DFT results

With r2SCAN meta-GGA, we obtain for NbCo$_{4}$Ga (F-43m) a site moments (Nb) of -0.44 μB, a site moments (Co) of 1.73 μB and a site moments (Ga) of 0.04 μB.

With r2SCAN meta-GGA, we obtain for Er$_{3}$Co$_{2}$Ge$_{4}$ (C2/m) an elastic constant (C11) of 163 GPa, an elastic constant (C12) of 89.4 GPa, an elastic constant (C13) of 43.1 GPa, an elastic constant (C22) of 194 GPa, an elastic constant (C23) of 43.8 GPa and an elastic constant (C33) of 221 GPa.

With PET-OMat-S (machine-learned potential), we obtain for Ta2Nb (P4/nmm) a volume of 18 Å³/atom.

With r2SCAN meta-GGA, we obtain for NdCuAl$_{3}$ (I4mm) a plasma energy (a) of 4.9 eV and a plasma energy (c) of 4.0 eV.

Calculations on Mn$_{2}$Rh$_{2}$O$_{7}$ (Fd-3m) with r2SCAN+U yield an absorption of a small sphere in water (400 to 700 nm) of 19 μm²/μm³ and an absorption of a small sphere in water (700 to 1350 nm) of 15 μm²/μm³.

Calculations on LiCuAl$_{2}$Te$_{4}$ (I-4) with r2SCAN+rVV10 yield a bulk modulus of 44 GPa.

With rVV10, we obtain for post-perovskite calcium iridate a density of states within about 0.4 eV of the Fermi level of 0.533 states/eV per atom.

Calculations on BiInGa$_{2}$S$_{6}$ (C2/c) with r2SCAN meta-GGA yield a vibrational free energy (50 K) of 35 meV/atom, a vibrational free energy (100 K) of 31 meV/atom, a vibrational free energy (200 K) of 11 meV/atom, a vibrational free energy (298 K) of -18 meV/atom, a vibrational free energy (600 K) of -150 meV/atom and a vibrational free energy (1000 K) of -385 meV/atom.

Calculations on CsVOBr$_{4}$ (C2) with r2SCAN+rVV10 yield a distance to the next valence band of 0.32 eV.

With r2SCAN meta-GGA, we obtain for Ba3CrN3 (P63/m) an absorption of a small sphere in water (400 to 700 nm) of 11 μm²/μm³ and an absorption of a small sphere in water (700 to 1350 nm) of 4.9 μm²/μm³.

Calculations on Sr$_{2}$NiIn$_{2}$ (C2/m) with r2SCAN meta-GGA yield an interband ε2 (0.5 eV) of 67, an interband ε2 (0.75 eV) of 40, an interband ε2 (1 eV) of 24, an interband ε2 (1.25 eV) of 18, an interband ε2 (1.5 eV) of 19 and an interband ε2 (2 eV) of 12.

With r2SCAN meta-GGA, we obtain for CaCrCoP$_{2}$ (I-4m2) a states at the Fermi level of 0.43 per eV per atom.

With r2SCAN meta-GGA, we obtain for Sr$_{12}$MgAg$_{6}$ (Im-3) (remark: metallic, and in good metals electrons carry most of the heat) a bulk over shear modulus of 2.23, a longitudinal sound speed of 2.80 km/s, a transverse sound speed of 1.48 km/s, a mean sound speed of 1.66 km/s, a Debye temperature of 146 K and a minimum lattice thermal conductivity of 0.28 W/(m K).

With r2SCAN meta-GGA, we obtain for CsRb2ReO4 (I-4) (+0.8% biaxial strain in the (001) plane) (remark: without LO-TO splitting) a top optical phonon of 853 cm-1.

With r2SCAN+D4, we obtain for wurtzite-derived Mg$_{2}$PN$_{3}$ a lowest optical phonon at the zone centre (negative if imaginary) of 242.5 cm⁻¹, a mean electronic relative permittivity of 3.961 and a long-wavelength refractive index (mean over directions) of 1.990.

Calculations on CdZn$_{7}$Se$_{2}$Te$_{6}$ (Pmm2) (-1.6% (010) biaxial strain) with DFT (PBEsol) (remark: doubtful) yield a mean electronic relative permittivity of 8.809 and a long-wavelength refractive index (mean over directions) of 2.968.

Calculations on holes in SrHf(AsO$_{4}$)$_{2}$ (C2/m) with HSE06+SOC yield a highest power factor over relaxation time (300 K) of 14 ×10¹⁰ W/(m K² s), a highest power factor over relaxation time (600 K) of 21 ×10¹⁰ W/(m K² s) and a highest power factor over relaxation time (900 K) of 24 ×10¹⁰ W/(m K² s).

Calculations on an oxygen self-interstitial in tri-α-PbO2-type zinc tantalate with r2SCAN with HSE06 band edges (remark: further charges may be stable) yield a zero phonon line (hole capture at charge -2) of 2.50 eV.

With r2SCAN meta-GGA, we obtain for Ta$_{4}$WRu$_{3}$ (I4/mmm) an energy of formation of -0.3 eV/atom.

Experimentally, FePO4 (phase not stated) has a formation enthalpy of -299.6 kcal/mol, or -2.165 eV/atom (298 K). With r2SCAN+U, we obtain for beta-ferric phosphate an energy of formation of -2.2 eV/atom.

With r2SCAN meta-GGA, we obtain for VRuP$_{2}$ (Pmc2$_{1}$) a net moment of 0.0 μB/atom.

With r2SCAN meta-GGA, we obtain for a defect pair of beryllium at the aluminum position and gallium at the aluminum position in 2H-aluminum nitride a transition level above valence band (0/-1) of 0.50 eV.

With r2SCAN meta-GGA, we obtain for Cu$_{2}$ZnGeSe$_{3}$Te (Cm) a lowest optical phonon at the zone centre (negative if imaginary) of 59.70 cm⁻¹.

Calculations on Y$_{7}$C$_{2}$Bi$_{3}$ (Cmmm) with r2SCAN+rVV10 yield a mean Bader charge (Y) of 1.48 e, a mean Bader charge (C) of -2.37 e and a mean Bader charge (Bi) of -1.88 e.

Calculations on holes in NbV$_{3}$O$_{10}$ (P-4m2) with r2SCAN+SOC yield a Seebeck coefficient at 300 K (doping 1e+18 per cm³) of 605 μV/K, a Seebeck coefficient at 300 K (doping 1e+19 per cm³) of 408 μV/K, a Seebeck coefficient at 300 K (doping 1e+20 per cm³) of 217 μV/K and a Seebeck coefficient at 300 K (doping 1e+21 per cm³) of 71 μV/K.

Calculations on Ca$_{2}$(OH)$_{2}$IBr (Cm) with r2SCAN meta-GGA yield a volume of 20 Å³/atom.

With r2SCAN with HSE06 band edges, we obtain for hydrogen in an interstitial position in RbZnBe$_{3}$F$_{9}$ (P-6c2) (in the growth environment that most promotes this defect) (remark: further charges may be stable) a formation energy with Fermi level in mid gap of 1.66 eV.

Calculations on AuSbS$_{2}$ (R-3m) with r2SCAN+rVV10 yield an electron density of states mass of 0.39 m_e, an effective density of conduction states at 300 K of 6.1e+18 per cm³, a distance to the next conduction band of 1.12 eV, a hole mass of 0.62 m_e, a hole density of states mass of 3.9 m_e and an effective density of valence states at 300 K of 1.9e+20 per cm³.

Calculations on Bi$_{3}$(TeO$_{6}$)(BO$_{3}$) (P6$_{3}$) with r2SCAN meta-GGA yield an electron Frohlich coupling of 2.19, an electron polaron binding of 118 meV, an electron polaron mass of 0.89 m_e, a hole Frohlich coupling of 2.92, a hole polaron binding of 160 meV and a hole polaron mass of 2.0 m_e.

With r2SCAN meta-GGA, we obtain for the BaCu$_{4}$As$_{3}$(101) surface (P4/mmm) a surface energy of 0.7 J/m2.

With r2SCAN meta-GGA, we obtain for NbCoIrGa (F-43m) a net moment of 0.5 μB/atom.

With r2SCAN meta-GGA, we obtain for Mn3Ir5 (Cmmm) a sizes of spin moments (with spin-orbit coupling, Ir) of 0.17 μB and a net spin moment (with spin-orbit coupling) of 2.16 μB per formula unit.